Simulation summary

compound  symmetry  case  functional  remark  result
CaReSb₂  P4/nmm  -  LAK  doubtful: it includes the strain energy of another functional's geometry  E_form -0.13 eV atom⁻¹
Ag₂MgSnTe₄  I-42m  -  hybrid DFT (HSE06)  -  calculated Eg 0.84 eV
ScZn₃AlO₆  R3m  V_O× center (site 2 of 6), 33-atom supercell, elemental reference states  hybrid DFT (HSE06)  doubtful: it includes the strain energy of another functional's geometry  E_form 4.06 eV
SnSb₁₁  P3m1  -  r²SCAN+rVV10  metallic, and in good metals electrons carry most of the heat  B/G 1.71; longitudinal speed of sound 3.20 km/s; S-wave velocity VS 1.83 km/s; Debye-averaged speed of sound 2.04 km/s; θ_Debye 194 K; amorphous limit of the lattice thermal conductivity 0.39 W/(m·K)
Li₃Nd₂(BO₃)₃  P2₁/c  -  DFT (r2SCAN)  -  effective mass of electrons at an angle of 13° to [101] 2.8 m₀; effective mass of electrons at an angle of 16° to [10−1] 3.7 m₀; me* along b 5.7 m₀
CoRhSe4  P21/c  -  DFT (r2SCAN)  -  Se–Se nearest-neighbor distance 2.44 Å; nearest-neighbour Co–Se distance 2.48 Å; nearest-neighbour Rh–Se distance 2.50 Å
Ca2Zn3Ga4Ge  P-4m2  (001) surface, ending in half a plane of Ca over Zn and, on the other side, ending in half a plane of Ca over Ga  DFT (r2SCAN)  -  γ_avg 1.18 J m-2; average tensile surface stress (τ11 + τ22)/2 0.4 N/m
Rb₂CeCl₆  P-3m1  -  r²SCAN+rVV10  -  DOS effective mass md* of the conduction band 39 m₀; NC (300 K) 6.2e+21 per cm³; gap to the next-higher conduction band 0.16 eV; hole mass 2.9 m₀; effective hole mass for density of states calculations 4.9 m₀; VB effective density of states at 300 K 2.7e+20 per cm³
Sn₃SbAs₂  I4/mmm  start: r²SCAN  G0W0@r²SCAN  -  G0W0 electron lifetime at 2 eV 11.7 fs; λ_IMFP of electrons at an energy of 2 eV (G0W0) 11.9 nm; quasihole lifetime at 2 eV from one-shot GW 8.5 fs; hole λ_inel (2 eV, G₀W₀) 9.2 nm; λ_IMFP of electrons at an energy of 5 eV (G0W0) 2.8 nm
CoGa₂Al₆  P-1  -  r²SCAN, harmonic  -  lowest Γ-point optical phonon frequency (r2SCAN, negative if imaginary) 36 cm^-1; ω_max(Γ) (r2SCAN, no LO-TO splitting) 422 cm^-1; lowest phonon frequency at cell-doubling wave vectors from r2SCAN (negative values denote imaginary modes) -55 cm^-1; softest unstable phonon frequency calculated with the r2SCAN functional (negative, or 0 if there is none) -55 cm^-1; highest r2SCAN phonon frequency 422 cm^-1
Ba₃Mn₂O₈  R-3m  -  DFT (r2SCAN)  -  highest spin magnetic moment among all atomic sites 1.537 μB
fcc Pt  -  -0.5% (110) biaxial strain  PET-OMAD-S (machine-learned potential)  -  energy difference ΔE with respect to the unstrained lattice 0.450 meV/atom; average in-plane stress (tensile positive) -0.944 GPa
Na₂Se₂O₇  P-1  -  DFT (r2SCAN)  -  root-mean-square displacement of oxygen atoms along a at 298 K 0.141 Å; u_rms(O) along b at 298 K 0.143 Å; O c-axis RMS displacement at 298 K 0.132 Å
C2H4AgN5O5  Cc  -  r²SCAN+rVV10  -  DOS effective mass md* of the conduction band 17 m₀; NC (300 K) 1.7e+21 per cm³; gap to the next-higher conduction band 0.00 eV; hole mass 30 m₀; effective hole mass for density of states calculations 19 m₀; VB effective density of states at 300 K 2.1e+21 per cm³
MgIrAl₂  Cmcm  -  DFT (r2SCAN)  -  single-crystal elastic constant C44 31.2 GPa; single-crystal elastic constant C55 72.1 GPa; single-crystal elastic constant C66 59.3 GPa
CrRuO₄  Cmmm  -  r²SCAN+U  -  calculated density 5.93 g/cc
FeAuSb₄  P2/m  -1.5% (001) biaxial strain  WC  -  calculated Eg 0.00 eV
SrNiIn  Pnma  -  DFT (LDA)  -  electronic DOS in a window of about ±0.4 eV centered on the Fermi energy 0.665 states/eV per atom
BaAu₃Si  I4mm  -  optB88-vdW  -  electronic DOS in a window of about ±0.4 eV centered on the Fermi energy 0.414 states/eV per atom
RhPtNiGa  F-43m  (110) surface, 6.3 Å film  PBEsol+DMFT  -  largest lasting magnetic moment of any d shell in the paramagnetic regime 0.739 μB; max. instantaneous d moment 1.193 μB
BaCaSi  Pnma  temp. 300 K  DFT (r2SCAN)  -  lattice thermal conductivity (kL) 2.0 W/(m·K); κL (isotopically pure) 2.0 W/(m·K); κL at 100 nm grain size 1.3 W/(m·K); lattice component of thermal diffusivity 1.7 mm²/s; CV/V 1.20 MJ/(m³ K); heat-capacity-weighted anharmonic phonon linewidth as a percentage of frequency 2.0
Ni₂Pt₃Zn  P4/mmm  -  DFT (r2SCAN)  -  number of electrons in occupied 3d states per Ni atom 8.7; nickel 3d band centre (filled states only, Fermi level at zero) -2.03 eV; number of electrons in occupied 5d states per Pt atom 9.1; platinum 5d band centre (filled states only, Fermi level at zero) -3.56 eV; number of electrons in occupied 3d states per Zn atom 10; zinc 3d band centre (filled states only, Fermi level at zero) -7.42 eV
cubic SrF₂(110)/tetragonal CuGaSe₂(101) interface, lattice match 2  -  -  r²SCAN+rVV10  -  work of separation per unit area 0.443 J m-2; shortest interfacial contact distance 1.87 Å; interface dipole potential -1.57 eV
Ca₂NpVO₆  P2₁/c  -  hybrid DFT (HSE06)  -  calculated Eg 1.93 eV
EuMnOTe₂  C2/m  -  DFT (r2SCAN)  -  average Bader charge of Eu 1.68 e; average Bader charge of Mn 1.09 e; average Bader charge of O -1.33 e; average Bader charge of Te -0.72 e
NaSrCaAu₂  P4₂/mnm  -  DFT (r2SCAN)  -  average volume per atom 27.7 Å3/atom
La₂Mg₁₆Al  R3m  -  DFT (r2SCAN)  -  worst-axis ρ0λ 36.7 ×10⁻¹⁶ Ω m²
LaYCu2O4  P-3m1  -  DFT (r2SCAN)  -  nearest-neighbour Cu–O distance 1.80 Å; nearest-neighbour Y–O distance 2.33 Å; nearest-neighbour La–O distance 2.40 Å
RbLa₂Ti₂TaO₁₀  P4mm  -  DFT (r2SCAN)  -  nearest-neighbour Ti–O distance 1.68 Å; nearest-neighbour Ta–O distance 1.77 Å; nearest-neighbour La–O distance 2.44 Å; nearest-neighbour Rb–O distance 3.05 Å
Na3Bi2USe6  C2/m  -  r²SCAN+rVV10  -  separation of the two highest valence bands in the VBM spin channel 0.02 eV
ErTmO₂(CN₂)  P3m1  -  r²SCAN shifted to the HSE06 gap  4f levels left out  direct absorption onset at α = 1 μm⁻¹ 6.13 eV; calculated absorption threshold measured from the band-gap energy 0.87 eV; direct absorption onset at α = 10 μm⁻¹ 6.49 eV; direct absorption coefficient at 589 nm 0.00 per μm; ideal solar cell efficiency η (thickness L = 0.5 μm, direct absorption) 0.0 %
MgRuRhSb  F-43m  -  DFT (r2SCAN)  -  λ at the reflectance dip 460 nm; reflectivity at the dip wavelength 40 %